First-principles data

compound, symmetry, system, functional, remark, result
rhombohedral nickel platinum oxide (NiPtO₃), "R3̄, no. 148", -, r²SCAN+U, without LO-TO splitting, top zone-centre optical mode 656 1/cm
Co7Ga, Fm-3m, -, DFT-r2SCAN, -, Ga local moment -0.05 Bohr magnetons
Ca₄BiSbO, "I4/mmm, no. 139", random alloy, r²SCAN+rVV10, -, E_form -1.82 eV/atom
Tl3BSe3, P21/m, -, r²SCAN+rVV10 shifted to the HSE06 gap, -, calculated offset of the absorption onset above the band gap 0.63 eV; direct-transition absorption onset at α = 10 × 10⁴ cm⁻¹ 2.33 eV; direct-transition absorption coefficient α(589 nm) 2.8 per μm; ideal solar cell efficiency for a 0.5 μm thick absorber with direct absorption only 17.5 %
orthorhombic lead sulfide (PbS), "Cmcm, no. 63", electrons, r²SCAN + SOC, "The undoped crystal's own electrons and holes change the coefficient by 10 μV/K or more up to 10¹⁸ per cm³ at 900 K, and the second set's often at heavier doping and lower temperature too. Those values hang on the gap, and on giving electrons and holes the same relaxation time. r2SCAN usually makes a gap too narrow. HSE06 gives these bands a gap of 1.29 eV", "S (900 K, doping 1e+18 cm⁻³) -654 μV K⁻¹; S (900 K, doping 1e+19 cm⁻³) -490 μV K⁻¹; S (900 K, doping 1e+20 cm⁻³) -295 μV K⁻¹; S (900 K, doping 1e+21 cm⁻³) -121 μV K⁻¹"
monoclinic Ta₅Co intermetallic, "C2/m, no. 12", "(100) face, thickness t = 4.8 Å", PBEsol+SOC, -, workfunction 3.92 eV
SnMgSeTe, P63mc, -, rVV10, -, B0 30 GPa
trigonal silver aluminum gallium selenide (Ag₃Al₂GaSe₆), "P31m, no. 157", -, DFT-HSE06, -, mixing energy relative to AgAlSe₂ and AgGaSe₂ in the P3m1 structure 0.505 meV per atom